* Ni2B (101)/CaO (100) stack: r²SCAN+rVV10 (remark: this method failed a lab check: work of separation) ideal work of separation 1.52 J m-2
* R-3m Ge4As2Te7(0001) on F-43m BN(110): r²SCAN+rVV10 ideal work of separation 0.37 J m-2, d_min (film–substrate) 3.30 angstrom, potential step due to the interface dipole -0.19 eV
* TaIr3 (100)/W2B (001) stack: r²SCAN+rVV10 ideal work of separation 7.03 J m-2, d_min (film–substrate) 2.60 angstrom, work function of the film minus that of the substrate -0.10 eV
* P-31m Ta2N(0001) on Pm-3m NdZn(111): r²SCAN+rVV10 ideal work of separation 3.33 J m-2, d_min (film–substrate) 2.71 angstrom, work function of the film minus that of the substrate 1.35 eV
* Pm-3m TlBr(100) on I-4 Cu2ZnSnS4(100): r²SCAN+rVV10 ideal work of separation 0.365 J m-2, d_min (film–substrate) 2.46 angstrom, potential step due to the interface dipole -1.24 eV
* Ru(0001) on Sr-ended SrHfO3(010) (orthorhombic perovskite structure): r²SCAN+rVV10 (remark: this method failed a lab check: a work of adhesion's change between two substrates) ideal work of separation 1.07 J m-2, interfacial work of adhesion (bounded above by 2γ of the metal) 1.07 J m-2, contact angle 132 deg
* Pt (100)/Cu2ZnGeTe4 (001) stack: r²SCAN+rVV10 (remark: this method failed a lab check: work of separation) ideal work of separation 2.49 J m-2
* SrSi6N8 (100)/Ba2ZnAs2 (010) stack: r²SCAN+rVV10 ideal work of separation 1.66 J m-2, d_min (film–substrate) 2.41 angstrom, potential step due to the interface dipole 2.45 eV